crystal, symmetry, case, theory, remark, result
Li2RuNbO6, "P2/c, No. 13", -, r²SCAN, -, formation energy from the elements -2.11 eV per atom
aluminum nitride, -, "migration of the Ar interstitial, q = 0", r²SCAN, "r2SCAN's barrier changed by +0.46 eV from the smaller supercell to the larger, so it may not be converged in the cell's size", Em in the (0 0 1) plane 1.52 eV; upper-bound migration barrier for 3D percolation 2.83 eV
bismuth-I, -, +1.5% uniaxial strain along [1-100], PET-OMat-S (machine-learned potential), -, softest optical mode frequency at q = 0 (negative if unstable) 75.70 cm^-1
SrCaAg2, Pmma, -, r²SCAN, -, elastic tensor component C11 54.8 GPa; elastic tensor component C12 27.9 GPa; elastic tensor component C13 28.4 GPa; elastic tensor component C22 43.0 GPa; elastic tensor component C23 24.1 GPa; elastic tensor component C33 45.9 GPa
Ag5Cu3, "P4/mmm, No. 123", -, r²SCAN, doubtful: two programs disagree under PBEsol, average volume per atom 15.1 Å³ per atom
spinel ZnTi2O4, -, -, r²SCAN, "doubtful: the cells may be in different spin or electronic states, so their differences needn't come from the stated change", formation energy from the elements -2.75 eV per atom
YB2C2, "I4/mcm, No. 140", -, r²SCAN, -, electric field gradient Vzz at Y 0.98 ×10²¹ V/m²; EFG asymmetry (Y) 0.00; electric field gradient Vzz at B 1.32 ×10²¹ V/m²; EFG asymmetry (B) 0.31; magnitude of CQ(B) 1.30 MHz; highest B NQR frequency 0.660 MHz
CoIrTe4, "P2/m, No. 10", -, r2SCAN+rVV10, -, shear modulus of elasticity 24.1 GPa; Young's modulus 63.4 GPa; Poisson coefficient 0.31; mass per unit volume 8.97 g/cm3; hydrostatic bulk modulus 49.7 GPa; universal anisotropy 1.6
CaLaY2Te4, "P2/m, No. 10", -, r2SCAN+rVV10, -, λ_dip (reflectance) 520 nm; minimum reflectance of the dip 10 %
Hg3ZrSe2Br6, "P21/c, No. 14", -, r2SCAN+rVV10, -, density of states effective mass of holes 3.8 m0; effective density of states in the valence band at room temperature 1.8e+20 cm^-3; energy separation between the two highest valence bands 0.00 eV
Fe2CoNiB4, "Amm2, No. 38", -, MGGAC, -, net magnetization 0.44 μB/atom
BiFeO4, I41md, -, r2SCAN+U, -, per-axis rms displacement of Bi atoms from equilibrium at 0 K 0.027 Å; per-axis rms displacement of Fe atoms from equilibrium at 0 K 0.040 Å; per-axis rms displacement of O atoms from equilibrium at 0 K 0.057 Å
Y8Pd2Au, "C2/m, No. 12", -, r²SCAN, -, bulk modulus B 56 GPa
Ca2YFe6P6, I4/mmm, -, r²SCAN, -, net magnetization 0.00 μB/atom
Sc3Cu2Zn, P-3m1, -, r²SCAN, -, electric field gradient Vzz at Zn -0.31 ×10²¹ V/m²; EFG asymmetry (Zn) 0.00; magnitude of CQ(Zn) 0.916 MHz; highest Zn NQR frequency 0.275 MHz
Ca5NpN5, "C2/m, No. 12", -, r²SCAN, -, average electron effective mass 5.60 m0
Bi2Sb2Se3, "R-3m, No. 166", -, "Meep, on r2SCAN+D4", -, wire grid polarizer contrast ratio at 193 nm 6.1 dB; wire-grid polarizer transmittance at 193 nm 21 %
Sr2InTaO6, P21/c, "In and Ta on each other's sites, charge: 0", r²SCAN, -, swap energy ΔE_swap for two nearby atoms 1.16 eV
Rb6OTe2, "P-3m1, No. 164", -, r2SCAN+rVV10, -, electric field gradient Vzz at Rb -7.64 ×10²¹ V/m²; EFG asymmetry (Rb) 0.61; magnitude of CQ(Rb) 24.7 MHz; highest Rb NQR frequency 13.1 MHz; electric field gradient Vzz at O 2.88 ×10²¹ V/m²; EFG asymmetry (O) 0.00
Sc2Br2Cl, "C2/m, No. 12", -, r2SCAN+rVV10, -, ΔE_hull 2 meV per atom; cohesive energy 4.32 eV per atom; mass per unit volume 3.55 g/cm3
Hf3Ti5Al, "P-62c, No. 190", -, r²SCAN, -, shear modulus of elasticity 62 GPa; Young's modulus 157 GPa
(10-10) Sn4Te5 surface, "P-3m1, No. 164", "outermost layer Te (out of SnTe2), subsurface SnTe (out of SnTe2) and Sn2Te", r2SCAN+rVV10, -, workfunction 4.86 eV
C6H20I4N2O2Pb, P21/c, -, r2SCAN+rVV10, -, K/G 2.39; longitudinal elastic wave velocity (vl) 2.84 km/s; sound velocity vT (shear mode) 1.47 km/s; Debye velocity 1.65 km/s; Debye characteristic temperature 211 K; minimum lattice thermal conductivity κ_min 0.60 W/(m·K)
Tl2AgAlF6, "Fm-3m, No. 225", -, r²SCAN, -, ΔE_hull 0.0 meV per atom; cohesive energy 4.19 eV per atom; mass per unit volume 7.15 g/cm3; formation energy per atom including spin-orbit coupling -2.560 eV per atom